Calculated properties

Formula & Theory & Remark & Ideal work of separation (W$_{sep}$) [J m⁻²] & min(W$_{sep}$, 2γ_metal) [J m⁻²] & Contact angle [°] \\
\hline
Au(111) deposited on SrMoO$_{4}$(112) (scheelite structure) & r2SCAN+rVV10 & this method failed a lab check: a work of adhesion's change between two substrates & 0.530 & 0.535 & 124 \\